Within r²SCAN+rVV10, AuScGe2Se4 (I4/mmm) is found to have a cell volume V (16 atoms) of 346.9 Å³.

Within PBEsol, orthorhombic CrSi (P212121, orthorhombic) is found to have a cell volume V (Z = 4) of 94.03 Å³.

Within PBEsol, rhombohedral Sc4Pt3Ga (R-3m, rhombohedral) is found to have a cell volume V (hexagonal axes) of 422.3 Å³ and a number of formula units Z of 3.

Within r2SCAN, LiCo2Rh (P4/mmm) is found to have a cell volume V (Z = 1) of 47.84 Å³.

Li3NbO4 (Pnma) was studied in PET-OMat-S+D3(BJ) (machine-learned potential), where its cell volume V (32 atoms) equals 366.7 Å³.

Within LDA, cubic K3Sb (Fm-3m) is found to have a cell volume V of 545.4 Å³, a number of atoms in the cell of 16 and a volume per atom of 34.09 Å³.

trigonal ScAl2N3 (P3m1, trigonal) was studied in SCAN, where its cell volume V equals 70.17 Å³, its number of atoms in the cell equals 6 and its volume per atom equals 11.69 Å³.

KB6 (Pm-3m) was studied in r2SCAN, where its cell volume V equals 74.62 Å³ and its number of formula units Z equals 1.

Within r²SCAN+rVV10, YCuNiS4 (P2/m) is found to have a cell volume V (70 atoms) of 1303 Å³.

Within PET-OMAD-S (machine-learned potential), tetragonal Ti2CdN2 (P4mm, tetragonal) is found to have a cell volume V (Z = 1) of 78.86 Å³ and a volume per atom of 15.77 Å³.

monoclinic Sr6IrCu (C2/m, monoclinic) was studied in r²SCAN+rVV10, where its cell volume V equals 677.8 Å³ and its number of atoms in the cell equals 16.

orthorhombic Al3P2Sb (Imm2, orthorhombic) was studied in PET-MAD-S 1.6 (machine-learned potential), where its cell volume V (12 atoms) equals 278.2 Å³.

orthorhombic MgNiO2 (Imma, orthorhombic) was studied in r²SCAN+U, where its cell volume V equals 293.8 Å³ and its number of formula units Z equals 8.

Within PET-MAD (a learned potential that was trained on r²SCAN), at its own relaxed structure and not DFT's, zinc-blende ZnSe (F-43m, cubic) is found to have a cell volume V (8 atoms) of 181.9 Å³.

cubic VReCl6 (Fm-3m, cubic) was studied in r²SCAN+rVV10, where its cell volume V equals 880.3 Å³, its number of formula units Z equals 4 and its volume per atom equals 27.51 Å³.

trigonal BaTiTeO6 (P312, trigonal) was studied in r2SCAN, where its cell volume V (9 atoms) equals 136.3 Å³.

Within r2SCAN, orthorhombic Y12Co5Te (Immm, orthorhombic) is found to have a cell volume V (36 atoms) of 902.9 Å³.

YbCu5 (P6/mmm) was studied in BEEF-vdW, where its cell volume V (6 atoms) equals 94.08 Å³.

Within LDA, orthorhombic BN (Fmm2, orthorhombic) is found to have a cell volume V of 70.13 Å³ and a number of formula units Z of 4.

Within r2SCAN, rhombohedral Nd2Ir7 (R-3m, rhombohedral) is found to have a cell volume V (hexagonal axes) of 969.3 Å³ and a number of formula units Z of 6.

tetragonal NaBeSb (P4/nmm, tetragonal) was studied in HSE06, where its cell volume V (Z = 2) equals 127.7 Å³.

Within MACE-MPA-0 (machine-learned potential), orthorhombic Sc2Mn2Al (Immm, orthorhombic) is found to have a cell volume V (Z = 2) of 168.1 Å³.

Within PBE+D3, zinc-blende InAs (F-43m, cubic) is found to have a cell volume V of 233.0 Å³ and a number of formula units Z of 4.

tetragonal ordered AgIn0.5Ga0.5 (P4/mmm, tetragonal) was studied in SevenNet-l3i5 (machine-learned potential), where its cell volume V equals 78.08 Å³ and its number of atoms in the cell equals 4.